Simulation summary

Pb<sub>2</sub>MgSe<sub>3</sub> (space group P-3m1, No. 164); LDA; volume of the conventional unit cell (Z = 1) 149.4 Å³
U2Ta (space group I4/mmm); optPBE-vdW; unit cell volume (Z = 2) 122.7 Å³
MgPdS<sub>2</sub> (space group C2/m, No. 12); LDA; cell volume V (8 atoms) 140.5 Å³; volume per atom 17.56 Å³
VIrAl<sub>2</sub> (space group P4/mmm, No. 123); HSE06; cell volume V 55.20 Å³; number of formula units Z 1
K<sub>2</sub>Na<sub>2</sub>GeO<sub>4</sub> (space group C2/m, No. 12); r2SCAN+D3(BJ); unit cell volume (Z = 2) 254.9 Å³
Ra<sub>3</sub>OsO<sub>7</sub> (space group P4/mbm, No. 127); r²SCAN; unit cell volume (Z = 2) 373.3 Å³
Nb<sub>2</sub>Se (space group P4/nmm, No. 129); vdW-DF-cx; unit cell volume 111.1 Å³; number of atoms in the cell 6; volume per atom 18.52 Å³
B1 SiC; r²SCAN; conventional cell volume (8 atoms) 65.34 Å³
Ca<sub>2</sub>ZrTiO<sub>6</sub> (space group P4/mmm, No. 123); rigid-ion Morse (force field); conventional cell volume (10 atoms) 128.4 Å³
ordered BeSe<sub>0.25</sub>Te<sub>0.75</sub> (space group P-4m2, No. 115); HSE06; cell volume 167.4 Å³; number of atoms in the cell 8
BaHgO<sub>2</sub> (space group P6<sub>3</sub>/mmc, No. 194); PBEsol; unit cell volume 186.8 Å³; number of atoms in the cell 8
Pb<sub>4</sub>HfTi<sub>3</sub>O<sub>16</sub> (space group P2/c, No. 13); r2SCAN+rVV10; unit cell volume (48 atoms) 571.7 Å³; volume per atom 11.91 Å³
Fe<sub>4</sub>IrP (space group P-3m1, No. 164); r²SCAN; unit cell volume 72.24 Å³; number of atoms in the cell 6
Ti<sub>9</sub>Al<sub>3</sub>C<sub>2</sub>N (space group P-3m1, No. 164); r²SCAN; unit cell volume 214.7 Å³; number of formula units Z 1
Cr<sub>3</sub>TaCN<sub>3</sub> (space group P3m1, No. 156); PBEsol; cell volume V 69.72 Å³; number of atoms in the cell 8
CaCd<sub>2</sub>Sb<sub>2</sub> (space group C2/m, No. 12); LDA; cell volume V 266.3 Å³; number of atoms in the cell 10; volume per atom 26.63 Å³
Pd<sub>4</sub>Ni (space group I4/mmm, No. 139); MEAM (force field); conventional cell volume (10 atoms) 140.7 Å³; volume per atom 14.07 Å³
CuPt<sub>3</sub>BS<sub>5</sub> (space group P222<sub>1</sub>, No. 17); r²SCAN; cell volume 673.2 Å³; number of formula units Z 4; volume per atom 16.83 Å³
PtAgCu<sub>2</sub> (space group P4mm, No. 99); vdW-DF2; unit cell volume (Z = 1) 62.76 Å³
orthorhombic Mo<sub>2</sub>C; r²SCAN; unit cell volume 148.9 Å³; number of atoms in the cell 12
AgSc<sub>2</sub>AsSe<sub>2</sub> (space group I-4m2, No. 119); MACE-MPA-0 (machine-learned potential); volume of the unit cell 344.7 Å³; number of formula units Z 2
Na<sub>4</sub>Fe<sub>3</sub>O<sub>8</sub> (space group R-3m, No. 166); r2SCAN+U; volume of the unit cell (hexagonal axes) 484.2 Å³; number of formula units Z 3; volume per atom 10.76 Å³
Nb<sub>2</sub>WSe<sub>4</sub>S<sub>2</sub> (space group Cm, No. 8); r2SCAN+D3(BJ); unit-cell volume 377.0 Å³; number of atoms in the cell 18
MgSnBr<sub>6</sub> (space group R-3, No. 148); SevenNet-0 (machine-learned potential); conventional cell volume (hexagonal axes) 740.3 Å³; number of formula units Z 3; volume per atom 30.84 Å³
MgZn<sub>2</sub>Al<sub>2</sub>O<sub>6</sub> (space group R3m, No. 160); optB88-vdW; cell volume (hexagonal axes) 359.5 Å³; number of formula units Z 3
GeSn<sub>2</sub>N<sub>4</sub> (space group Pm, No. 6); SevenNet-0 (machine-learned potential); conventional cell volume (Z = 2) 220.1 Å³; volume per atom 15.72 Å³
BiTaNbGe<sub>2</sub>Sb (space group Imm2, No. 44); PBEsol; conventional cell volume (24 atoms) 462.6 Å³; volume per atom 19.27 Å³
Ba<sub>2</sub>Ag<sub>2</sub>TeSeF<sub>2</sub> (space group P4mm, No. 99); r²SCAN; unit cell volume (Z = 1) 190.3 Å³
W<sub>6</sub>Mo<sub>3</sub>Cr<sub>3</sub>C<sub>7</sub>N<sub>5</sub> (space group P1, No. 1); PBEsol; unit cell volume 230.8 Å³; number of atoms in the cell 24
Fe<sub>2</sub>InTaO<sub>6</sub> (space group R3, No. 146); PBEsol; unit cell volume (hexagonal axes, Z = 3) 336.1 Å³; volume per atom 11.20 Å³
huntite-type GdFe<sub>3</sub>(BO<sub>3</sub>)<sub>4</sub>; r2SCAN+U; unit cell volume (hexagonal axes, Z = 3) 603.6 Å³; volume per atom 10.06 Å³
ordered Hf<sub>0.5</sub>Zr<sub>0.5</sub>C (space group P4/mmm, No. 123); PBE; unit cell volume (4 atoms) 51.32 Å³